Calculated properties

Q: What does r²SCAN+U+rVV10 give for a (1 0 -2)-oriented K<sub>2</sub>Co(CO<sub>3</sub>)<sub>2</sub>·4H<sub>2</sub>O surface [P2<sub>1</sub>/c, No. 14] (outermost layer H, subsurface K)?
A: The energy of occupied surface states above the valence band maximum is 0.21 eV and the tensile surface stress τ averaged over in-plane directions is 0.0 N/m.

Q: What does r2SCAN give for the (10-12) surface plane of AgZnScF<sub>6</sub> (silver zinc scandium fluoride) [P-31c, No. 163] (outermost layer 2 F, subsurface 2 F and ZnSc)?
A: The energy of occupied surface states above the valence band maximum is 0.23 eV and the tensile surface stress τ averaged over in-plane directions is 0.4 N/m.

Task: estimate the r²SCAN+rVV10 result for a (1 0 0)-oriented BaSb<sub>2</sub>F<sub>8</sub> surface [C2/m, No. 12] (outermost layer F, subsurface Sb).
Answer: energy of occupied surface states above the valence band maximum 0.20 eV and tensile surface stress τ averaged over in-plane directions 0.6 N/m